DFT results

r²SCAN+rVV10 run on CsCeP2S6 in P2_1/c, #14 finished: average Bader charge of Cs = 0.83 e, average Bader charge of Ce = 1.94 e, average Bader charge of P = 1.39 e, average Bader charge of S = -0.93 e
r²SCAN+U run on RbFeSi3O8 in P-1 finished: average Bader charge of Rb = 0.90 e, average Bader charge of Fe = 1.94 e, average Bader charge of Si = 3.34 e, average Bader charge of O = -1.61 e
r2SCAN run on Sc5Ni2Sb in I4/mcm finished: average Bader charge of Sc = 1.30 e, average Bader charge of Ni = -2.14 e, average Bader charge of Sb = -2.22 e
r2SCAN run on Sc4Ru2PdGa in R-3m, #166 finished: average Bader charge of Sc = 1.52 e, average Bader charge of Ru = -1.76 e, average Bader charge of Pd = -1.53 e, average Bader charge of Ga = -1.03 e
r²SCAN+U run on CaCo2(PO4)2 in P-1, #2 finished: average Bader charge of Ca = 1.69 e, average Bader charge of Co = 1.43 e, average Bader charge of P = 3.87 e, average Bader charge of O = -1.54 e
r²SCAN+rVV10 run on BaBiAs in C2/m finished: average Bader charge of Ba = 1.31 e, average Bader charge of Bi = -0.25 e, average Bader charge of As = -1.05 e
r2SCAN run on Mg2Pd5Bi in I4/mmm, #139 finished: average Bader charge of Mg = 1.58 e, average Bader charge of Pd = -0.75 e, average Bader charge of Bi = 0.59 e
r2SCAN run on La2CrB10 in Pbam, #55 finished: average Bader charge of La = 1.72 e, average Bader charge of Cr = 0.85 e, average Bader charge of B = -0.43 e